First-principles data

r2SCAN+rVV10 gives Ba₃LaTe₄ [Cmmm, No. 65] a DOS at the Fermi level (SOC included) of 0.32 per eV per atom.

r2SCAN+rVV10 predicts that CsSnIBr₂ [P4/mmm, No. 123] has a DOS at the Fermi level (SOC included) of 0.001 per eV per atom.

r2SCAN predicts that Hf3Zn [Pm-3m] has a DOS at the Fermi level (SOC included) of 0.59 per eV per atom and a cohesive energy including spin-orbit coupling of 4.94 eV/atom.

r2SCAN predicts that Mg₄Pt₂Ga₃ [C2/m, No. 12] has a DOS at the Fermi level (SOC included) of 0.25 per eV per atom.

r2SCAN+rVV10 predicts that SrSn₂Te₄ [Cmcm, No. 63] has a DOS at the Fermi level (SOC included) of 0.05 per eV per atom.

r2SCAN gives MgPd₂Au [Fm3̄m, No. 225] a DOS at the Fermi level (SOC included) of 0.20 per eV per atom.

r2SCAN+rVV10 gives NiIn₂SnTe [P4/mmm, No. 123] a DOS at the Fermi level (SOC included) of 0.22 per eV per atom.

r2SCAN gives PdPt₃Sb₂ [C2/m, No. 12] a DOS at the Fermi level (SOC included) of 0.34 per eV per atom.